Calculated properties

We ran r²SCAN+rVV10 on C14H8F6N2 (space group P2_1/c, No. 14) and found that its conduction-band effective mass is 19.00 m0.
We ran HSE06+D3(BJ) on SiI3F (space group Pnma, No. 62) (at p = 4.5 GPa) (remark: doubtful) and found that its conduction-band effective mass is 0.63 m0.
We ran HSE06 hybrid DFT on Pb2Sn2CdTe5 (space group P3m1) (remark: doubtful) and found that its conduction-band effective mass is 0.19 m0.
When IrK2RbO2 (space group Pnnm, No. 58) is calculated with r2SCAN meta-GGA, the conduction-band effective mass is 24.00 m0.
We ran r2SCAN meta-GGA on V2YLaO8 (space group I-4m2, No. 119) and found that its conduction-band effective mass is 1.22 m0.
We ran r²SCAN+U on MnRb4F6 (space group R-3c, No. 167) and found that its conduction-band effective mass is 0.52 m0.
When CrLiSi2O6 pyroxene (space group P2_1/c, No. 14) is calculated with r²SCAN+U, the conduction-band effective mass is 8.00 m0.
When AgRbC2 (space group P4_2/mmc, No. 131) is calculated with PBEsol+D3, the conduction-band effective mass is 0.37 m0.